Simulation summary

V2OF5 (space group P1), at 300 K | r2SCAN+U | frequency below which heat is carried in 100 nm grains (50%): 96 cm-1 | frequency below which heat is carried in 100 nm grains (90%): 282 cm-1
Y5MgZn4 (space group P4/mmm) | r2SCAN | mean Bader basin volume (Y): 18.7 Å³ | mean Bader basin volume (Mg): 29.2 Å³ | mean Bader basin volume (Zn): 28.4 Å³
Nd2MoO4(SeO3)2 (space group P-1) | r2SCAN | elastic constant (C44): 41.6 GPa | elastic constant (C55): 48.5 GPa | elastic constant (C66): 46.6 GPa | elastic constant (C14): 0.2 GPa | elastic constant (C15): -5.8 GPa | elastic constant (C16): 12.9 GPa
nickel rhodium fluoride NiRhF6 (space group R-3, No. 148) | r2SCAN | net moment: 0.38 μB/atom
Mg-Au-Cu compound MgAuCu2 (space group I4/mmm, No. 139) | HISS+SOC | calculated band gap: 0.00 eV
C14H10CdN6O6 (space group C2/c, No. 15) | r2SCAN+rVV10 | mean electron mass: 16.00 m_e
Cu-Sn compound Cu3Sn (space group Pm-3m, No. 221) | vdW-DF-cx | density of states within about 0.4 eV of the Fermi level: 0.290 states/eV per atom
molybdenum indium oxide MoInO4 (space group P-3m1, No. 164) | PBEsol | hole mass (harmonic mean over directions): 2.112 m_e
Li-Ca-Bi compound LiCaBi (space group Pnma, No. 62), (1 0 0) facet, 3.8 Å slab | r2SCAN+D3(BJ)-ATM | surface energy: 0.69 J/m2
silver tin telluride Ag3SnTe4 (space group I-42m, No. 121) | PBEsol with spin–orbit coupling | phonon-limited resistivity at 300 K: 62.0 μΩ cm
Y8AsP3Te4 (space group R-3m, No. 166) | r2SCAN+rVV10 | reflectance (450 nm): 29 % | reflectance (550 nm): 27 % | reflectance (633 nm): 25 % | reflectance (650 nm): 25 %
BaMg2P2O8 (space group P-3, No. 147), ε_biax = -2% in the (0001) plane | HSE06+BSE | binding energy of the lowest direct exciton: 1.179 eV | energy of the lowest bright exciton: 5.606 eV | refractive index at 589 nm with excitons: 1.631